Calculated properties

## tetragonal BiSrS2F [No. 129]
r2SCAN+rVV10 results
effective mass of conduction electrons within the a–b plane: 0.14 m0
electron mass parallel to the c-axis: 14 m0

## rhombohedral TlFrI2 [No. 166]
r2SCAN+rVV10 results
effective mass of conduction electrons within the a–b plane: 0.36 m0
electron mass parallel to the c-axis: 0.85 m0

## EuLu2Se4 [Pnma]
r2SCAN+rVV10 results
electron m* (∥ b): 0.27 m0
electron mass parallel to the c-axis: 0.69 m0
electron mass parallel to the a-axis: 1.3 m0

## monoclinic YLuO3 [No. 5]
DFT (r2SCAN) results
electron m* (∥ b): 0.52 m0
conduction-band effective mass normal to that direction: 0.51 m0

## triclinic C8H12ClCu [No. 2]
r2SCAN+rVV10 results
electron m* at 28° relative to [101]: 1.5 m0
electron m* at 13° relative to [10−1]: 7.2 m0
effective electron mass at 8° to the b* axis: 19 m0

## monoclinic Bi2Si2O7 [No. 12]
DFT (r2SCAN) results
electron m* (∥ b): 0.56 m0
electron effective mass at 36° from the a axis: 0.62 m0
effective electron mass at 36° to the ab-plane normal: 1.7 m0

## triclinic C16H18CuN4O12 [No. 2]
r2SCAN+rVV10 results
electron m* at 12° relative to [110]: 2.4 m0
electron m* at 11° relative to [1−10]: 3.5 m0
effective electron mass at 2° to the ab-plane normal: 23 m0

## orthorhombic HfNaCsO3 [No. 63]
DFT (r2SCAN) results
electron m* (∥ b): 0.38 m0
electron mass parallel to the a-axis: 0.56 m0
electron mass parallel to the c-axis: 0.56 m0

## C9H18N2O3S [P-1]
r2SCAN+rVV10 results
effective mass of electrons at an angle of 7° to the crystallographic b axis: 1.9 m0
effective electron mass at 13° to the a* axis: 3.7 m0
effective electron mass at 3° to the ab-plane normal: 9.5 m0

## trigonal PdAgIO6 [No. 163]
DFT (r2SCAN) results
effective mass of conduction electrons within the a–b plane: 1.3 m0
electron mass parallel to the c-axis: 1.5 m0

## trigonal RuMnBaO6 [No. 149]
r2SCAN+U results
effective mass of conduction electrons within the a–b plane: 1.2 m0
electron mass parallel to the c-axis: 3.5 m0

## tetragonal TiAg4Te4 [No. 121]
r2SCAN+rVV10 results
effective mass of conduction electrons within the a–b plane: 1.9 m0
electron mass parallel to the c-axis: 1.2 m0

## orthorhombic NiCeRbS3 [No. 63]
r2SCAN+rVV10 results
electron mass parallel to the c-axis: 5.6 m0
electron mass parallel to the a-axis: 8.7 m0
electron m* (∥ b): 44 m0

## rhombohedral CsNaCl2O8 [No. 166]
DFT (r2SCAN) results
effective mass of conduction electrons within the a–b plane: 0.53 m0
electron mass parallel to the c-axis: 0.79 m0

## monoclinic ScKF4 [No. 12]
DFT (r2SCAN) results
electron m* (∥ b): 1.4 m0

## Ba2Hf7O16 [R-3]
DFT (r2SCAN) results
effective mass of conduction electrons within the a–b plane: 1.1 m0